Calculated properties

At the DFT-LDA level, ScPtNiCu (Pmmm) shows a cell volume of 52.93 Å³, a number of atoms in the cell of 4 and a volume per atom of 13.23 Å³.
At the PET-MAD-S 1.6 (machine-learned potential) level, In$_4$Cl$_3$Br (P4/mmm, tetragonal) shows a volume of the conventional unit cell of 229.0 Å³ and a number of formula units Z of 1.
According to r2SCAN meta-GGA, NaHoP4O12 (P21/c) has a conventional cell volume (72 atoms) of 898.6 Å³.
According to AM05, AgIn$_2$ (P4/mmm, tetragonal) has a unit-cell volume of 67.08 Å³, a number of atoms in the cell of 3 and a volume per atom of 22.36 Å³.
According to r2SCAN+rVV10, Cs$_2$AgF$_6$ (Cmc2$_1$, orthorhombic) has a cell volume of 678.2 Å³ and a number of atoms in the cell of 36.
According to HSE06 hybrid DFT, HfSnO$_4$ (I4$_1$/a, tetragonal) has a volume of the unit cell of 268.2 Å³, a number of formula units Z of 4 and a volume per atom of 11.17 Å³.
At the HSE06 hybrid DFT level, BAs (P42/mnm) shows a volume of the conventional unit cell of 114.7 Å³ and a number of atoms in the cell of 8.
At the PET-OMat-S (machine-learned potential) level, NiZnC4N4 (P42/mcm) shows a unit cell volume (20 atoms) of 363.8 Å³.
According to EAM (force field), Ta$_3$CuPd (Fmm2, orthorhombic) has a unit cell volume of 331.9 Å³ and a number of formula units Z of 4.
At the r2SCAN meta-GGA level, RbAg$_3$Te$_2$ (C2/m, monoclinic) shows a cell volume V (Z = 4) of 697.0 Å³.
At the SevenNet-0 (machine-learned potential) level, PtAgCu$_2$ (P2/m, monoclinic) shows a volume of the conventional unit cell (Z = 1) of 58.05 Å³.
According to DFT (PBEsol), rock-salt ytterbium monoselenide (Fm$\bar{3}$m, cubic) (remark: doubtful) has a volume of the conventional unit cell of 194.6 Å³ and a number of formula units Z of 4.
At the DFT (PBE) level, HfTi$_3$N$_4$ (P4/mmm, tetragonal) shows a cell volume of 81.94 Å³, a number of formula units Z of 1 and a volume per atom of 10.24 Å³.
At the r2SCAN meta-GGA level, rock-salt gallium phosphide (Fm$\bar{3}$m, cubic) shows a cell volume V (Z = 4) of 134.1 Å³.
According to r2SCAN+rVV10, BaP3 (C2/m) has a volume of the unit cell of 393.4 Å³, a number of formula units Z of 4 and a volume per atom of 24.59 Å³.
According to r2SCAN+rVV10, ZnSn$_3$O$_4$ (P4mm, tetragonal) has a unit cell volume of 136.3 Å³, a number of formula units Z of 1 and a volume per atom of 17.03 Å³.